{"compound": "La2Ni6AlSi", "space_group": "No. 12", "method": "r²SCAN", "EFG V_zz (La) [×10²¹ V/m²]": -4.62, "electric field gradient asymmetry η at the lanthanum nucleus": 0.61, "absolute value of the nuclear quadrupole coupling constant of lanthanum [MHz]": 23.0, "maximum lanthanum nuclear quadrupole resonance (NQR) frequency [MHz]": 4.74, "EFG V_zz (Al) [×10²¹ V/m²]": -3.49, "electric field gradient asymmetry η at the aluminum nucleus": 0.33}
{"compound": "Ta5Ga2Al", "space_group": "No. 140", "method": "r²SCAN", "EFG V_zz (Ga) [×10²¹ V/m²]": 5.44, "electric field gradient asymmetry η at the gallium nucleus": 0.55, "absolute value of the nuclear quadrupole coupling constant of gallium [MHz]": 22.5, "maximum gallium nuclear quadrupole resonance (NQR) frequency [MHz]": 11.8, "EFG V_zz (Al) [×10²¹ V/m²]": 0.55, "electric field gradient asymmetry η at the aluminum nucleus": 0.00}
{"compound": "Cd(NH2)I", "space_group": "No. 51", "method": "r2SCAN+rVV10", "EFG V_zz (H) [×10²¹ V/m²]": 3.58, "electric field gradient asymmetry η at the hydrogen nucleus": 0.07, "absolute value of the nuclear quadrupole coupling constant of hydrogen [MHz]": 0.248, "maximum hydrogen nuclear quadrupole resonance (NQR) frequency [MHz]": 0.190, "EFG V_zz (I) [×10²¹ V/m²]": 5.35, "electric field gradient asymmetry η at the iodine nucleus": 0.91}
{"compound": "Sc6NiSi2", "space_group": "No. 189", "method": "r²SCAN", "EFG V_zz (Ni) [×10²¹ V/m²]": 6.22, "electric field gradient asymmetry η at the nickel nucleus": 0.00, "absolute value of the nuclear quadrupole coupling constant of nickel [MHz]": 24.4, "maximum nickel nuclear quadrupole resonance (NQR) frequency [MHz]": 12.2, "EFG V_zz (Si) [×10²¹ V/m²]": 1.92, "electric field gradient asymmetry η at the silicon nucleus": 0.00}
{"compound": "CaCrSi4O10", "space_group": "P4/ncc", "method": "r2SCAN+U", "EFG V_zz (Ca) [×10²¹ V/m²]": 0.74, "electric field gradient asymmetry η at the calcium nucleus": 0.00, "absolute value of the nuclear quadrupole coupling constant of calcium [MHz]": 0.731, "maximum calcium nuclear quadrupole resonance (NQR) frequency [MHz]": 0.157, "EFG V_zz (Cr) [×10²¹ V/m²]": 6.22, "electric field gradient asymmetry η at the chromium nucleus": 0.00}
{"compound": "La3ZrSb5", "space_group": "No. 193", "method": "r2SCAN+rVV10", "EFG V_zz (La) [×10²¹ V/m²]": 2.55, "electric field gradient asymmetry η at the lanthanum nucleus": 0.09, "absolute value of the nuclear quadrupole coupling constant of lanthanum [MHz]": 12.7, "maximum lanthanum nuclear quadrupole resonance (NQR) frequency [MHz]": 2.72, "EFG V_zz (Zr) [×10²¹ V/m²]": -6.61, "electric field gradient asymmetry η at the zirconium nucleus": 0.00}
{"compound": "Zr2TiPt9", "space_group": "No. 123", "method": "r²SCAN", "EFG V_zz (Zr) [×10²¹ V/m²]": 0.09, "electric field gradient asymmetry η at the zirconium nucleus": 0.00, "absolute value of the nuclear quadrupole coupling constant of zirconium [MHz]": 0.394, "maximum zirconium nuclear quadrupole resonance (NQR) frequency [MHz]": 0.118, "EFG V_zz (Ti) [×10²¹ V/m²]": -0.04}
{"compound": "Bi12TiO20", "space_group": "No. 197", "method": "r²SCAN", "EFG V_zz (Bi) [×10²¹ V/m²]": -63.0, "electric field gradient asymmetry η at the bismuth nucleus": 0.17, "absolute value of the nuclear quadrupole coupling constant of bismuth [MHz]": 643, "maximum bismuth nuclear quadrupole resonance (NQR) frequency [MHz]": 107, "EFG V_zz (Ti) [×10²¹ V/m²]": 0.00}
{"compound": "LaMg11", "space_group": "I41/amd", "method": "r²SCAN", "EFG V_zz (La) [×10²¹ V/m²]": 0.26, "electric field gradient asymmetry η at the lanthanum nucleus": 0.00, "absolute value of the nuclear quadrupole coupling constant of lanthanum [MHz]": 1.29, "maximum lanthanum nuclear quadrupole resonance (NQR) frequency [MHz]": 0.277}
{"compound": "NaCrSe2", "space_group": "No. 166", "method": "r²SCAN", "EFG V_zz (Na) [×10²¹ V/m²]": -0.32, "electric field gradient asymmetry η at the sodium nucleus": 0.00, "absolute value of the nuclear quadrupole coupling constant of sodium [MHz]": 0.810, "maximum sodium nuclear quadrupole resonance (NQR) frequency [MHz]": 0.405, "EFG V_zz (Cr) [×10²¹ V/m²]": 0.86, "electric field gradient asymmetry η at the chromium nucleus": 0.00}
{"compound": "Sr2NiMoO6", "space_group": "I4/m", "method": "r2SCAN+U", "EFG V_zz (Sr) [×10²¹ V/m²]": -3.50, "electric field gradient asymmetry η at the strontium nucleus": 0.00, "absolute value of the nuclear quadrupole coupling constant of strontium [MHz]": 25.8, "maximum strontium nuclear quadrupole resonance (NQR) frequency [MHz]": 4.31, "EFG V_zz (Ni) [×10²¹ V/m²]": 0.61, "electric field gradient asymmetry η at the nickel nucleus": 0.01}
{"compound": "BaF2", "space_group": "P63/mmc", "method": "r²SCAN", "EFG V_zz (Ba) [×10²¹ V/m²]": 19.6, "electric field gradient asymmetry η at the barium nucleus": 0.00, "absolute value of the nuclear quadrupole coupling constant of barium [MHz]": 112, "maximum barium nuclear quadrupole resonance (NQR) frequency [MHz]": 56.1}